Simulation summary

Ca3Ga2P4 (Pnnm)
functional: r2SCAN
net moment: 0.00 μB/formula unit

RbCo₂F₇ (P4/mbm, tetragonal)
functional: r2SCAN
net moment: 0.00 μB/formula unit

LaFe₂SbO₆ (R32, rhombohedral)
functional: PBE
remark: not the ground state; doubtful
net moment: 6.51 μB/formula unit

MgMnF₄ (I4₁md, tetragonal)
functional: r2SCAN
net moment: 0.00 μB/formula unit

AgCu₅F₁₂ (P1̄, triclinic)
functional: r2SCAN+U
net moment: 0.00 μB/formula unit

AgFe(SO₄)₂ (C2/m, monoclinic)
functional: r2SCAN+U
net moment: 0.00 μB/formula unit

NiAuF6 (R-3)
functional: PBE+U
net moment: 1.00 μB/formula unit

Li₂MgPb (Fm3̄m, cubic)
functional: PBE
net moment: 0.00 μB/formula unit

Y₂CoAl (P4/mmm, tetragonal)
functional: WC
remark: other calculations of this phase find no net moment
net moment: 0.67 μB/formula unit

Li₉V₂₁O₄₀ (I4̄, tetragonal)
functional: r2SCAN+U
net moment: 34.00 μB/formula unit

CsTlZrF8 (C2/c)
functional: HSE06
net moment: 0.00 μB/formula unit

hexagonal SrNiO3 (P63/mmc)
functional: r2SCAN+U+rVV10
net moment: 0.00 μB/formula unit

SrC₆F (P6̄m2, hexagonal)
functional: r2SCAN
net moment: 0.00 μB/formula unit

Ti₂B₂H₃ (R3̄m, rhombohedral)
functional: r2SCAN
net moment: 0.00 μB/formula unit

NaMn₃CrTe₅ (Ama2, orthorhombic)
functional: r2SCAN
net moment: 0.00 μB/formula unit

TaW₂B (Cmcm, orthorhombic)
functional: r2SCAN
net moment: 0.00 μB/formula unit